Calculated properties

GGA-PBEsol gives the lanthanum platinum silicide LaPt₂Si [Cmcm] (compare: mixture) a GGA-PBEsol atomic volume of 19.45 Å^3/atom and a PBEsol formation energy of -1.144 eV per atom.